At the DFT (r2SCAN) level, the neutral cerium vacancy (V_Ce) in CeHf3O8 in P1, no. 1 (Ce-rich) shows a change of net moment of 0.0 μB.

At the r2SCAN with HSE06 band edges level, F on O's site in Sr2SnO4 in Cmce (site 8f at 0 0.16 0.05, in the growth that favours it most) shows a formation energy with Fermi level at valence band top (charge +1) of -2.39 eV and a formation energy with Fermi level at valence band top (charge -1) of 5.68 eV.

At the DFT (r2SCAN) level, MnZn2Ga in I4/mmm shows an absorption of a small sphere in water (400 to 700 nm) of 11 μm²/μm³ and an absorption of a small sphere in water (700 to 1350 nm) of 5.6 μm²/μm³.

At the DFT (r2SCAN) level, Ba3Cu11 in Immm, no. 71 shows a nearest neighbours (Cu–Cu) of 2.45 Å and a nearest neighbours (Ba–Cu) of 2.99 Å.

According to DFT (PBEsol), Cd substituting for Ga (site 2 of 5) in Ga5AlAsSb5 in P3m1 (1 in 15) has a calculated gap between filled and empty levels of 0.000 eV.

According to HSE03, La2AuZnAg2 in Cm, no. 8 (remark: doubtful: the cell and its end members may not have kept one structure) has an energy of mixing from La2AuAg3 and La2AuZn3 in the Pmm2 structure of -9.834 meV/atom.

At the DFT (r2SCAN) level, Li2ScAlS4 in Imma, no. 74 shows a volume of 16.9 Å³/atom.

At the hybrid DFT (HSE06) level, monazite SmPO4 (remark: 4f levels left out) shows a calculated band gap of 7.59 eV.

According to hybrid DFT (HSE06), Cm2O2S in P-3m1 has a calculated least direct gap of 3.85 eV and a calculated band gap with spin-orbit coupling of 3.50 eV.

At the DFT (r2SCAN) level, VCrAlC in P63mc, no. 186 shows a mean Bader charge (V) of 0.99 e, a mean Bader charge (Cr) of 0.69 e, a mean Bader charge (Al) of -0.03 e and a mean Bader charge (C) of -1.65 e.

According to HSEsol, Al4As3Sb in R3m has a calculated smallest direct gap of 1.425 eV and a hole mass (harmonic mean over directions) of 0.268 m_e.

At the DFT (r2SCAN) level, Mn2RuSi in F-43m shows a density of 7.81 g/cm³, an energy above competing phases of 58 meV/atom, a cohesive energy of 4.72 eV/atom and a states at Fermi level of 0.56 per eV per atom.

According to BEEF-vdW, a neutral sulfur self-interstitial (S_i) in Zr4AsN2S in P-6m2, no. 187 (supercell of 32 atoms) has a density of states within about 0.4 eV of the Fermi level of 0.396 states/eV per atom.

At the LAK level, HfTi2Fe in Immm, no. 71 (remark: doubtful: it includes the strain energy of another functional's geometry) shows a formation energy of 0.05 eV/atom.

At the DFT (r2SCAN) level, Y2ScPt9 in P4/mmm shows a unscreened plasma energy of free electrons of 4.59 eV, a least unscreened plasma energy over polarisations of 4.41 eV, a lowest plasmon of 12.59 eV, a sunlight absorbed by an opaque piece of 43 %, a daylight through a 10 nm film of 11 % and a width of hyperbolic range of 0.00 eV.

At the DD-RSH-CAM with spin-orbit coupling level, Lu2BiO3Cl3 in P21/m, no. 11 shows a calculated excess of the least direct gap over the band gap by DD-RSH-CAM of 0.01 eV.

According to r2SCAN with HSE06 band edges, the GaN (10-10)/TiSe interface (remark: this method failed its lab check) has an electron barrier of 0.66 eV and a hole barrier of 2.49 eV.

At the DFT (r2SCAN) level, TaNi5 in Cmmm shows an elastic constant (C11) of 321 GPa, an elastic constant (C12) of 196 GPa, an elastic constant (C13) of 190 GPa, an elastic constant (C22) of 314 GPa, an elastic constant (C23) of 186 GPa and an elastic constant (C33) of 326 GPa.

According to DFT (r2SCAN), Y6SnSe3S2 in C2/m, no. 12 has a states at the Fermi level of 0.33 per eV per atom.

At the DFT (r2SCAN) level, RbSrCl3 in R-3, no. 148 shows an electronic permittivity by r2SCAN of 2.32.

According to DFT (r2SCAN), SrSc2S3 in P-3m1, no. 164 has a reflectance (450 nm) of 5 %, a reflectance (550 nm) of 36 %, a reflectance (633 nm) of 65 % and a reflectance (650 nm) of 67 %.

At the DFT (r2SCAN) level, Ti2NbBi in P4/mmm, no. 123 shows an electrons per atom (filled shells, Bi 6p) of 3.6 and a band centre from the Fermi level (filled shells, Bi 6p) of -4.13 eV.

At the hybrid DFT (HSE06) level, Li6PO5I in F-43m, no. 216 (ε_biax = +3% in the (001) plane) shows a density of 3.010 g/cm³, a mean distance to the nearest neighbour of 1.882 Å, a shortest distance from I to its first shell of neighbours of 2.993 Å, a longest distance from I to its first shell of neighbours of 3.061 Å and a strain normal to the (001) plane of -1.878 %.

According to r2SCANh, Ba2ZnSi2O7 in C2/c has a lattice constant a of 8.423 Å, a lattice constant b of 10.731 Å, a lattice constant c of 8.433 Å and a cell angle β of 111.06 degrees.